Simulation summary

We ran r2SCAN on NaLaZr2O6 (Pmc21) and found that its total magnetic moment per formula unit is 0.00 μB. We ran r2SCAN+rVV10 on HfMnAu₄ (C2/m) and found that its total spin moment is 4.40 μB per formula unit. When CAsOF₇ (Cm) is calculated with r2SCAN+D4, the net moment per formula unit is 0.00 μB. We ran r2SCAN on TiOSe (R3̄m) and found that its net moment per formula unit is 0.00 μB. We ran PBEsol on ScFeGe (P6̄2m) (remark: other calculations of this phase find no net moment) and found that its total spin moment per formula unit is 1.52 μB. We ran r2SCAN+U on CoWO3(BO3) (P-3) and found that its net moment is 0.00 μB/formula unit. We ran r2SCAN on Na₃AgGeNb₂TeO₁₂ (C2) and found that its total magnetic moment is 0.00 μB/formula unit. When Li₆NI₂Cl (Fm3̄m) is calculated with r2SCAN, the magnetic moment per formula unit is 0.00 μB.